Computed values

[r2SCAN meta-GGA] Li4P2S6 (No. 164): electron mass (in the ab plane) = 0.52 m_e, electron mass (along c) = 3.5 m_e
[r2SCAN+rVV10] RbNa3Au2Sb2 (No. 6): electron mass (along b) = 0.10 m_e, electron mass (at 4° from the normal to the ab plane) = 0.39 m_e, electron mass (at 4° from a) = 0.74 m_e
[r2SCAN+rVV10] C7H14ClNO2 (No. 11): electron mass (along b) = 5.1 m_e
[r2SCAN+rVV10] HfCl4 (No. 15): electron mass (at 6° from c) = 1.5 m_e, electron mass (along b) = 2.7 m_e, electron mass (at 6° from the normal to the bc plane) = 3.9 m_e
[r2SCAN+rVV10] Rb2MgSnSe4 (No. 121): electron mass (in the ab plane) = 0.51 m_e, electron mass (along c) = 0.30 m_e
[r2SCAN meta-GGA] Cs2PtC2 (No. 164): electron mass (in the ab plane) = 1.1 m_e, electron mass (along c) = 0.16 m_e
[r2SCAN+U] CoAl4B2O10 (No. 14): electron mass (at 3° from a) = 12 m_e, electron mass (along b) = 42 m_e
[r2SCAN+rVV10] HgIn4P4S (No. 160): electron mass (in the ab plane) = 0.088 m_e, electron mass (along c) = 0.080 m_e
[r2SCAN+rVV10] Cs3In2Cl9 (No. 167): electron mass (in the ab plane) = 0.52 m_e, electron mass (along c) = 1.1 m_e
[r2SCAN+rVV10] K2HgZnBr6 (No. 146): electron mass (in the ab plane) = 0.43 m_e, electron mass (along c) = 0.53 m_e
[r2SCAN+rVV10] CuRe2(NH3)4O8 (No. 2): electron mass (at 2° from [01−1]) = 2.1 m_e, electron mass (at 11° from [111]) = 10 m_e
[r2SCAN+rVV10] TlCaSCl (R3m): electron mass (in the ab plane) = 1.0 m_e, electron mass (along c) = 1.7 m_e
[r2SCAN meta-GGA] Ce2BeS4 (No. 11): electron mass (at 6° from the normal to the ab plane) = 0.61 m_e, electron mass (along b) = 0.68 m_e, electron mass (at 6° from a) = 0.78 m_e
[r2SCAN meta-GGA] Ba2HgZnO2Se2 (No. 156): electron mass (in the ab plane) = 0.17 m_e, electron mass (along c) = 0.63 m_e
[r2SCAN+rVV10] C3H13CaO11P (No. 4): electron mass (along b) = 1.4 m_e, electron mass (at 22° from the normal to the bc plane) = 2.1 m_e, electron mass (along [10−1]) = 3.8 m_e
[r2SCAN+rVV10] Tl2NpSnS4 (No. 10): electron mass (along b) = 2.9 m_e, electron mass (along c) = 3.0 m_e, electron mass (normal to the bc plane) = 43 m_e
[r2SCAN+U+rVV10] CrSn2F6 (No. 15): electron mass (at 19° from the normal to the bc plane) = 1.6 m_e, electron mass (at 19° from c) = 3.5 m_e, electron mass (along b) = 5.9 m_e
[r2SCAN meta-GGA] LiTl2PdF6 (No. 139): electron mass (in the ab plane) = 2.0 m_e, electron mass (along c) = 3.6 m_e
[r2SCAN+rVV10] CsKSeS (No. 156): electron mass (in the ab plane) = 0.99 m_e, electron mass (along c) = 0.21 m_e
[r2SCAN+rVV10] Rb2InBr3 (No. 15): electron mass (at 7° from c) = 0.46 m_e, electron mass (at 7° from the normal to the bc plane) = 1.4 m_e, electron mass (along b) = 2.8 m_e
[r2SCAN+rVV10] Tl4BiF7 (No. 12): electron mass (at 2° from a) = 0.39 m_e, electron mass (at 2° from the normal to the ab plane) = 0.78 m_e, electron mass (along b) = 0.92 m_e
[r2SCAN+rVV10] BaZnOTe (Cmcm): electron mass (along a) = 0.19 m_e, electron mass (along c) = 0.63 m_e, electron mass (along b) = 0.67 m_e
[r2SCAN meta-GGA] Na5CoH8 (No. 65): electron mass (along b) = 0.86 m_e, electron mass (along c) = 0.88 m_e, electron mass (along a) = 1.0 m_e
[r2SCAN+U] BaMnB2O5 (No. 14): electron mass (at 28° from a) = 0.57 m_e, electron mass (along b) = 0.65 m_e, electron mass (at 28° from the normal to the ab plane) = 0.70 m_e
[r2SCAN meta-GGA] Rb2Zn2TeO6 (C2/m): electron mass (at 6° from the normal to the ab plane) = 0.51 m_e, electron mass (across that direction) = 0.37 m_e
[r2SCAN+rVV10] K2NaGaSb2 (Ibam): electron mass (along a) = 0.55 m_e, electron mass (along b) = 0.91 m_e, electron mass (along c) = 2.0 m_e
[r2SCAN+rVV10] C8H7BrO (No. 9): electron mass (at 25° from [10−1]) = 12 m_e, electron mass (at 30° from [101]) = 23 m_e, electron mass (along b) = 43 m_e
[r2SCAN+rVV10] Rb2SrSn2Te4 (No. 12): electron mass (along b) = 0.13 m_e, electron mass (at 11° from the normal to the ab plane) = 0.39 m_e, electron mass (at 11° from a) = 2.0 m_e
[r2SCAN+U] CrV2O4 (No. 88): electron mass (in the ab plane) = 6.5 m_e, electron mass (along c) = 2.8 m_e
[r2SCAN meta-GGA] WO3 (Pnma): electron mass (along b) = 0.28 m_e, electron mass (along a) = 0.33 m_e, electron mass (along c) = 0.35 m_e; vs measured: WO3 (P21/c): electron mass 0.9 m_e (298 K, approximate value)
[r2SCAN+rVV10] chloromagnesite (MgCl2): electron mass (in the ab plane) = 0.36 m_e, electron mass (along c) = 0.45 m_e
[r2SCAN+rVV10] NpIBrF (R3m): electron mass (in the ab plane) = 35 m_e